{"formula": "Li5Mg7", "sg": "No. 12", "xc": "r²SCAN", "interband contribution to ε_2 at 0.5 eV": 54, "interband contribution to ε_2 at 0.75 eV": 15, "interband contribution to ε_2 at 1 eV": 6.9, "interband contribution to ε_2 at 1.25 eV": 7.4, "interband contribution to ε_2 at 1.5 eV": 24, "interband contribution to ε_2 at 2 eV": 21}
{"formula": "Ca2Y3Se6", "sg": "No. 12", "xc": "r2SCAN+rVV10", "interband contribution to ε_2 at 0.5 eV": 0.16, "interband contribution to ε_2 at 0.75 eV": 0.05, "interband contribution to ε_2 at 1 eV": 0.02, "interband contribution to ε_2 at 1.25 eV": 0.02, "interband contribution to ε_2 at 1.5 eV": 0.07, "interband contribution to ε_2 at 2 eV": 0.20}
{"formula": "IrZnSn", "sg": "No. 129", "xc": "r²SCAN", "interband contribution to ε_2 at 0.5 eV": 2.4, "interband contribution to ε_2 at 0.75 eV": 3.1, "interband contribution to ε_2 at 1 eV": 4.7, "interband contribution to ε_2 at 1.25 eV": 6.1, "interband contribution to ε_2 at 1.5 eV": 9.3, "interband contribution to ε_2 at 2 eV": 15}
{"formula": "Rb2SbBr6", "sg": "Fm-3m", "xc": "r2SCAN+rVV10", "interband contribution to ε_2 at 3 eV": 1.5, "interband contribution to ε_2 at 5 eV": 3.1}
{"formula": "Ba5In5Sn", "sg": "No. 187", "xc": "r²SCAN", "interband contribution to ε_2 at 3 eV": 13, "interband contribution to ε_2 at 5 eV": 4.3}
{"formula": "K8BaSe6", "sg": "No. 121", "xc": "r2SCAN+rVV10", "interband contribution to ε_2 at 3 eV": 0.04, "interband contribution to ε_2 at 5 eV": 4.7}
{"formula": "BaZnIn", "sg": "No. 187", "xc": "r²SCAN", "interband contribution to ε_2 at 0.5 eV": 24, "interband contribution to ε_2 at 0.75 eV": 48, "interband contribution to ε_2 at 1 eV": 29, "interband contribution to ε_2 at 1.25 eV": 24, "interband contribution to ε_2 at 1.5 eV": 23, "interband contribution to ε_2 at 2 eV": 7.5}
{"formula": "FeCo3Al4", "sg": "P4/mmm", "xc": "r²SCAN", "interband contribution to ε_2 at 0.5 eV": 31, "interband contribution to ε_2 at 0.75 eV": 30, "interband contribution to ε_2 at 1 eV": 31, "interband contribution to ε_2 at 1.25 eV": 25, "interband contribution to ε_2 at 1.5 eV": 23, "interband contribution to ε_2 at 2 eV": 20}
{"formula": "Sc4FePd3", "sg": "P4/mmm", "xc": "r²SCAN", "interband contribution to ε_2 at 3 eV": 6.4, "interband contribution to ε_2 at 5 eV": 12}
{"formula": "MgAu2Ge", "sg": "No. 11", "xc": "r²SCAN", "interband contribution to ε_2 at 3 eV": 11, "interband contribution to ε_2 at 5 eV": 4.1}
{"formula": "YAg3", "sg": "Pmmn", "xc": "r²SCAN", "interband contribution to ε_2 at 3 eV": 6.5, "interband contribution to ε_2 at 5 eV": 7.2}
{"formula": "Y2Ni3PtGa2", "sg": "No. 156", "xc": "r²SCAN", "interband contribution to ε_2 at 3 eV": 8.6, "interband contribution to ε_2 at 5 eV": 7.0}
{"formula": "Pd8Pt2Bi", "sg": "No. 12", "xc": "r²SCAN", "interband contribution to ε_2 at 3 eV": 11, "interband contribution to ε_2 at 5 eV": 5.1}
{"formula": "Zr3Ir2Zn", "sg": "Pmma", "xc": "r²SCAN", "interband contribution to ε_2 at 0.5 eV": 39, "interband contribution to ε_2 at 0.75 eV": 32, "interband contribution to ε_2 at 1 eV": 33, "interband contribution to ε_2 at 1.25 eV": 35, "interband contribution to ε_2 at 1.5 eV": 35, "interband contribution to ε_2 at 2 eV": 26}
{"formula": "AgMgSnSe4", "sg": "Imma", "xc": "r2SCAN+rVV10", "interband contribution to ε_2 at 3 eV": 4.7, "interband contribution to ε_2 at 5 eV": 7.9}
{"formula": "Sr2Pd3InSn4", "sg": "No. 115", "xc": "r²SCAN", "interband contribution to ε_2 at 0.5 eV": 78, "interband contribution to ε_2 at 0.75 eV": 40, "interband contribution to ε_2 at 1 eV": 24, "interband contribution to ε_2 at 1.25 eV": 17, "interband contribution to ε_2 at 1.5 eV": 14, "interband contribution to ε_2 at 2 eV": 12}
{"formula": "Sr2In3Ga5", "sg": "P-4m2", "xc": "r²SCAN", "interband contribution to ε_2 at 0.5 eV": 52, "interband contribution to ε_2 at 0.75 eV": 36, "interband contribution to ε_2 at 1 eV": 27, "interband contribution to ε_2 at 1.25 eV": 26, "interband contribution to ε_2 at 1.5 eV": 28, "interband contribution to ε_2 at 2 eV": 25}
{"formula": "MgCo3B2", "sg": "No. 191", "xc": "r²SCAN", "interband contribution to ε_2 at 3 eV": 8.8, "interband contribution to ε_2 at 5 eV": 7.8}
{"formula": "Rh3PtGe4", "sg": "No. 6", "xc": "r²SCAN", "interband contribution to ε_2 at 3 eV": 16, "interband contribution to ε_2 at 5 eV": 12}
{"formula": "SrScAs", "sg": "No. 129", "xc": "r2SCAN+rVV10", "interband contribution to ε_2 at 0.5 eV": 12, "interband contribution to ε_2 at 0.75 eV": 16, "interband contribution to ε_2 at 1 eV": 12, "interband contribution to ε_2 at 1.25 eV": 9.5, "interband contribution to ε_2 at 1.5 eV": 6.3, "interband contribution to ε_2 at 2 eV": 3.4}
{"formula": "Y2RhSi", "sg": "No. 38", "xc": "r²SCAN", "interband contribution to ε_2 at 3 eV": 9.7, "interband contribution to ε_2 at 5 eV": 6.5}
{"formula": "Hf", "sg": "P63/mmc", "xc": "r²SCAN", "interband contribution to ε_2 at 3 eV": 14, "interband contribution to ε_2 at 5 eV": 7.4}
{"formula": "Pt15Zn4Sb", "sg": "P4/mmm", "xc": "r²SCAN", "interband contribution to ε_2 at 3 eV": 17, "interband contribution to ε_2 at 5 eV": 6.2}
{"formula": "Ca2AuSn", "sg": "No. 123", "xc": "r²SCAN", "interband contribution to ε_2 at 0.5 eV": 43, "interband contribution to ε_2 at 0.75 eV": 27, "interband contribution to ε_2 at 1 eV": 13, "interband contribution to ε_2 at 1.25 eV": 13, "interband contribution to ε_2 at 1.5 eV": 12, "interband contribution to ε_2 at 2 eV": 13}